formula  symmetry  case  method  remark  formation energy (E_F = E_g/2) [eV]
CuLaS2  P21/c  F dopant on a S site (FS), site 4e at 0.09 0.73 0.5, in the growth that favours it most  r2SCAN with HSE06 band edges  further charges may be stable  1.37
CaAl2Te4  P4/nbm  Li on Ca's site, in the growth that favours it most  r2SCAN+rVV10 with HSE06 band edges  -  0.35